DFT results

We ran HSE on ordered ZrIn0.5Al0.5 in P4/mmm and found that its frequency of the lowest Γ-point optical mode (negative values denote imaginary frequencies) is 102.6 cm⁻¹. We ran HSE06+D3(BJ) on TaNbS in P4mm and found that its average volume per atom is 15.8 Å³ per atom. When a missing nitrogen atom in BeCN2 in I-4m2 is calculated with r²SCAN with HSE06 band edges, the spectral width of the emission at T = 300 K (h⁺ capture, initial q = 0) is 0.99 eV. We ran r²SCAN on Y2AuZn3 in Fmmm and found that its lightness (L*) is 82, its colour parameter a* is -3, its CIELAB b* (+ yellow, − blue) is 23 and its metric chroma C*ab is 23.